DFT results

We ran r2SCAN meta-GGA on BaNb$_{2}$F$_{12}$ (P1, #1) and found that its largest harvesting figure is 2.8 GPa.